Computed values

formula & space group & system & functional & result \\
\hline
RuAsSe & No. 4 & O at the Se position (O_Se), site 2a at 0.16 0.37 0.57 & r2SCAN with HSE06 band edges & (1-/0) defect level above the top of the valence band 1.28 eV; (1-/0) defect level below the bottom of the conduction band 0.41 eV; (2-/1-) defect level above the top of the valence band 1.37 eV; (2-/1-) defect level below the bottom of the conduction band 0.32 eV \\
Zn2S3 & No. 4 & - & r2SCAN+rVV10 & average volume per atom 20.1 Å³ per atom \\